Computed values

MACE-MPA-0 (machine-learned potential) gives CdSb2 (space group I4_122) (-0.75% (110) biaxial strain) a strain energy Es of 0.725 meV per atom and a mean in-plane normal stress in the tension-positive convention of -0.466 GPa. DFT-HSE06 predicts that Li2Mg2HfO5 (space group C2/m) has a computed min. direct gap of 6.71 eV. r2SCAN with HSE06 band edges predicts that N substituting for O in ordered Mg0.125Cd0.875O (space group P3m1) (1b position, fractional coordinates 1/3, 2/3, 0.89) has a no. of unpaired electrons for defect charge +1 of 2 and a no. of unpaired electrons for defect charge 0 of 1. r2SCAN shifted to the HSE06 gap gives Rb2CaCeO4 (space group P2/m) a long-wavelength index of refraction of 1.85, an electronic contribution to the dielectric constant of 3.43, a n at 589 nm of 1.89, an optical anisotropy Δn in the long-wavelength limit of 0.134, a Δn(589 nm) of 0.150 and a constringence of 30.